When AgRh2Ba5 (I4/mcm) is calculated with r2SCAN, the electronic DOS at the Fermi energy is 0.81 per eV per atom.

When Au3Sr4Ge (Pmm2) is calculated with r2SCAN, the electronic DOS at the Fermi energy is 0.71 per eV per atom.

When Sr2Zn3Sn5 (Ibam) is calculated with r2SCAN, the electronic DOS at the Fermi energy is 0.27 per eV per atom.

When Sc2Zn2Ga (Cmmm) is calculated with r2SCAN, the electronic DOS at the Fermi energy is 0.70 per eV per atom.

We ran r2SCAN on MnCuSe4 (P21/c) and found that its electronic DOS at the Fermi energy is 0.33 per eV per atom.

We ran r2SCAN on Ga2LaSr (P21/m) and found that its electronic DOS at the Fermi energy is 0.48 per eV per atom.

When AuZr3N (Cmcm) is calculated with r2SCAN, the electronic DOS at the Fermi energy is 0.63 per eV per atom.

We ran r2SCAN on IrNb2B2 (Immm) and found that its electronic DOS at the Fermi energy is 0.49 per eV per atom.

We ran r2SCAN on RhFeV4 (P4/mmm) and found that its electronic DOS at the Fermi energy is 0.76 per eV per atom.

We ran r2SCAN on Rh3CuZn4 (I4/mmm) and found that its electronic DOS at the Fermi energy is 0.25 per eV per atom.

When Sn3Pt12Rh (P4/mmm) is calculated with r2SCAN, the electronic DOS at the Fermi energy is 0.74 per eV per atom.

When RhSrO3 (I4/mcm) is calculated with r2SCAN, the electronic DOS at the Fermi energy is 0.33 per eV per atom.

We ran r2SCAN+rVV10 on BiBa2As2 (Immm) and found that its electronic DOS at the Fermi energy is 0.36 per eV per atom.

We ran r2SCAN on Sc3PSe2 (Immm) and found that its electronic DOS at the Fermi energy is 0.43 per eV per atom.

We ran r2SCAN on Pd6RhFe (P4/mmm) and found that its electronic DOS at the Fermi energy is 0.94 per eV per atom.

When Cr4P7O24 (P-1) is calculated with r2SCAN+U, the electronic DOS at the Fermi energy is 0.17 per eV per atom.

We ran r2SCAN on InCoLa4Te (Cmcm) and found that its electronic DOS at the Fermi energy is 0.69 per eV per atom.

When Co4AgSe8 (F-43m) is calculated with r2SCAN, the electronic DOS at the Fermi energy is 0.65 per eV per atom.

When Zn5Rh8B4 (Cmmm) is calculated with r2SCAN, the electronic DOS at the Fermi energy is 0.23 per eV per atom.

We ran r2SCAN on AlGaAuSc (Pmmm) and found that its electronic DOS at the Fermi energy is 0.36 per eV per atom.

When IrB (P63/mmc) is calculated with r2SCAN, the electronic DOS at the Fermi energy is 0.14 per eV per atom.

When HoIr2 (Fd-3m) is calculated with r2SCAN, the electronic DOS at the Fermi energy is 0.52 per eV per atom.

We ran r2SCAN on PdUSi (Pnma) and found that its electronic DOS at the Fermi energy is 0.75 per eV per atom.

We ran r2SCAN on Ir2V3Ta3 (R32) and found that its electronic DOS at the Fermi energy is 0.43 per eV per atom.